When tetragonal La$_{2}$MgGa$_{7}$ [#115] is calculated with DFT-r2SCAN, the plasma frequency is 4.3 eV, the rms Fermi velocity is 0.52 ×10⁶ m/s, the electron–phonon coupling-weighted log-average phonon energy ħω_log is 11 meV, the Allen–Dynes root-mean-square phonon frequency ω$_{2}$ is 14 meV, the λ⟨(ħω)²⟩ is 150 meV² and the λ-weighted median phonon energy is 11 meV.
We ran DFT-r2SCAN on tetragonal Ti$_{2}$MnRh [#123] and found that its plasma frequency is 2.7 eV, its rms Fermi velocity is 0.46 ×10⁶ m/s, its total DOS at the Fermi level (both spins) is 0.18 per eV per atom, its electron–phonon mass-enhancement parameter λ is 0.08, its λ$_{tr}$ is 0.08 and its λ$_{tr}$-weighted median phonon energy is 26 meV.